| formula | symmetry | functional | net magnetic moment μ [μB per atom] |
|---|---|---|---|
| Sr$_3$MgPd | No. 8 | r2SCAN meta-GGA | 0.00 |